First-principles data

Formula; Space group; Theory; Result
TmMoO4; I41/amd; r²SCAN; "unit cell volume 329.8 Å³; number of atoms in the cell 24"
FeCoPBr; Pmm2, orthorhombic; rev-vdW-DF2; unit-cell volume (4 atoms) 68.84 Å³
AgAlSnS4; I-4, tetragonal; r²SCAN; cell volume (Z = 2) 338.5 Å³
Cs2Cr2Cl5F; Cc, monoclinic; r2SCAN+U+rVV10; "volume of the conventional unit cell 1045 Å³; number of atoms in the cell 40"
Hf3Pt; Cmcm, orthorhombic; HSE06; "cell volume 334.2 Å³; number of formula units Z 4"
Mg4TiN4; P-43m, cubic; PBE; "unit-cell volume (Z = 1) 116.1 Å³; volume per atom 12.90 Å³"
PbCd(BO3)2; R-3, rhombohedral; r2SCAN+rVV10; conventional cell volume (hexagonal axes, 30 atoms) 335.4 Å³
CoAu5; P4/mmm, tetragonal; MACE-MPA-0 (machine-learned potential); unit cell volume (6 atoms) 101.9 Å³
In2SnSe4; C2/m; r²SCAN; "volume of the unit cell 385.1 Å³; number of atoms in the cell 14"
Mo3S2Cl6; Cm, monoclinic; PBEsol; unit cell volume (22 atoms) 488.6 Å³
IrGe2; Fm-3m, cubic; BLYP; "conventional cell volume 228.3 Å³; number of formula units Z 4; volume per atom 19.03 Å³"
reidite (ZrSiO4); I41/a; MS-PBEl; "unit cell volume 240.5 Å³; number of atoms in the cell 24"
PtAgCu6; P4/mmm; r²SCAN; cell volume V (8 atoms) 101.7 Å³
CePb2TaO6; R3, rhombohedral; MACE-MPA-0 (machine-learned potential); "cell volume (hexagonal axes, Z = 3) 490.3 Å³; volume per atom 16.34 Å³"
Cu8Au3; C2/m; r²SCAN; "unit-cell volume (22 atoms) 290.4 Å³; volume per atom 13.20 Å³"
ZrTiPd2Sn2; Pm, monoclinic; r²SCAN; "unit cell volume 492.5 Å³; number of formula units Z 4"